DFT results

- Ti4Hf3Na5Te14 (space group R-3m): r2SCAN cell volume V (hexagonal axes, 78 atoms) 2213 Å³
- WNbTaTi (space group F-43m): r2SCAN unit cell volume (16 atoms) 273.9 Å³
- CoLaSrSbO6 (space group R3): r2SCAN+U unit cell volume (hexagonal axes) 383.7 Å³, number of formula units Z 3, volume per atom 12.79 Å³
- Ge2Si11C (space group Imm2): PBEsol unit-cell volume 524.6 Å³, number of formula units Z 2, volume per atom 18.74 Å³
- Pt12WMg3 (space group P4/mmm): PBEsol cell volume V 239.2 Å³, number of atoms in the cell 16
- Al4Ir5Mo (space group P4/mmm): r2SCAN volume of the conventional unit cell (10 atoms) 136.7 Å³, volume per atom 13.67 Å³
- Ni8V (space group I4/mmm): MEAM (force field) cell volume V (18 atoms) 205.4 Å³
- VInNa2F8 (space group Cmmm): r2SCAN+U unit cell volume (Z = 2) 324.2 Å³
- strontium magnesium tungstate (space group I4/m): SevenNet-l3i5 (machine-learned potential) unit cell volume 258.2 Å³, number of formula units Z 2
- Sc4As3Se (space group Cmmm): r2SCAN volume of the unit cell (Z = 2) 327.4 Å³
- AlGaInAs3 (space group P3m1): PET-MAD-S 1.6 (machine-learned potential) cell volume V 148.1 Å³, number of formula units Z 1
- quaternary Heusler CoFeMnSi: MACE-MPA-0 (machine-learned potential) conventional cell volume 175.8 Å³, number of formula units Z 4
- Hf4Cr3Ag2Si3O24 (space group C2): r2SCAN cell volume V 1113 Å³, number of formula units Z 2, volume per atom 15.46 Å³
- WTaSi4 (space group C2/m): SevenNet-l3i5 (machine-learned potential) unit cell volume (12 atoms) 170.7 Å³
- InPdNiTi (space group F-43m): r2SCAN unit cell volume 244.3 Å³, number of formula units Z 4
- PtZr3 (space group Pm-3n): r2SCAN unit-cell volume 161.1 Å³, number of formula units Z 2